DFT results

Compound, Space group, System, Method, "Mean relative phonon linewidth at 300 K (BTE, machine-learning potential) [%]"
tetragonal NiNaKO2, No. 129, temperature: 300, "Boltzmann equation in PET-OMat, on a structure that the potential relaxed and DFT didn't", 9.31